1. K2H7P3O9 in P-1, triclinic, CB electrons: HSE06+SOC S at carrier concentration 1e+18 cm⁻³ and T = 900 K -742 μV/K, S at carrier concentration 1e+19 cm⁻³ and T = 900 K -543 μV/K, S at carrier concentration 1e+20 cm⁻³ and T = 900 K -344 μV/K, S at carrier concentration 1e+21 cm⁻³ and T = 900 K -143 μV/K
2. HP2-SiS2 in P21/c, holes: r²SCAN+SOC S at carrier concentration 1e+18 cm⁻³ and T = 900 K 801 μV/K, S at carrier concentration 1e+19 cm⁻³ and T = 900 K 603 μV/K, S at carrier concentration 1e+20 cm⁻³ and T = 900 K 405 μV/K, S at carrier concentration 1e+21 cm⁻³ and T = 900 K 210 μV/K
3. Sr2Mg(BO3)2 in R-3m, electrons: r²SCAN+SOC S at carrier concentration 1e+18 cm⁻³ and T = 900 K -563 μV/K, S at carrier concentration 1e+19 cm⁻³ and T = 900 K -366 μV/K, S at carrier concentration 1e+20 cm⁻³ and T = 900 K -181 μV/K, S at carrier concentration 1e+21 cm⁻³ and T = 900 K -68 μV/K
4. PrBa2SbO6 in R-3, rhombohedral, CB electrons: HSE06 S at carrier concentration 1e+18 cm⁻³ and T = 900 K -638 μV/K, S at carrier concentration 1e+19 cm⁻³ and T = 900 K -441 μV/K, S at carrier concentration 1e+20 cm⁻³ and T = 900 K -254 μV/K, S at carrier concentration 1e+21 cm⁻³ and T = 900 K -99 μV/K
5. Ruddlesden-Popper Ti2Ca3O7, holes: r²SCAN+SOC (remark: The holes are so heavy that they may hop rather than move in bands, which the calculation assumes) S at carrier concentration 1e+18 cm⁻³ and T = 900 K 882 μV/K, S at carrier concentration 1e+19 cm⁻³ and T = 900 K 683 μV/K, S at carrier concentration 1e+20 cm⁻³ and T = 900 K 485 μV/K, S at carrier concentration 1e+21 cm⁻³ and T = 900 K 286 μV/K
6. BiLaO3 in R3c, rhombohedral, CB electrons: HSE06+SOC S at carrier concentration 1e+18 cm⁻³ and T = 900 K -764 μV/K, S at carrier concentration 1e+19 cm⁻³ and T = 900 K -566 μV/K, S at carrier concentration 1e+20 cm⁻³ and T = 900 K -367 μV/K, S at carrier concentration 1e+21 cm⁻³ and T = 900 K -170 μV/K
7. MgNb4O10 in P1, holes: HSE06+SOC S at carrier concentration 1e+18 cm⁻³ and T = 900 K 486 μV/K, S at carrier concentration 1e+19 cm⁻³ and T = 900 K 581 μV/K, S at carrier concentration 1e+20 cm⁻³ and T = 900 K 386 μV/K, S at carrier concentration 1e+21 cm⁻³ and T = 900 K 185 μV/K
8. BaHfSi3O9 in P-6c2, holes: r²SCAN+SOC S at carrier concentration 1e+18 cm⁻³ and T = 900 K 798 μV/K, S at carrier concentration 1e+19 cm⁻³ and T = 900 K 600 μV/K, S at carrier concentration 1e+20 cm⁻³ and T = 900 K 401 μV/K, S at carrier concentration 1e+21 cm⁻³ and T = 900 K 203 μV/K
9. ZnIn2TeS3 in P1, holes: r²SCAN+SOC S at carrier concentration 1e+18 cm⁻³ and T = 900 K 682 μV/K, S at carrier concentration 1e+19 cm⁻³ and T = 900 K 484 μV/K, S at carrier concentration 1e+20 cm⁻³ and T = 900 K 293 μV/K, S at carrier concentration 1e+21 cm⁻³ and T = 900 K 130 μV/K
10. Cu3AsSeS3 in Cm, monoclinic, holes: HSE06+SOC S at carrier concentration 1e+18 cm⁻³ and T = 900 K 57 μV/K, S at carrier concentration 1e+19 cm⁻³ and T = 900 K 242 μV/K, S at carrier concentration 1e+20 cm⁻³ and T = 900 K 306 μV/K, S at carrier concentration 1e+21 cm⁻³ and T = 900 K 143 μV/K
11. SnZn2SiAs4 in I-4, tetragonal, holes: HSE06+SOC S at carrier concentration 1e+18 cm⁻³ and T = 900 K 642 μV/K, S at carrier concentration 1e+19 cm⁻³ and T = 900 K 445 μV/K, S at carrier concentration 1e+20 cm⁻³ and T = 900 K 258 μV/K, S at carrier concentration 1e+21 cm⁻³ and T = 900 K 112 μV/K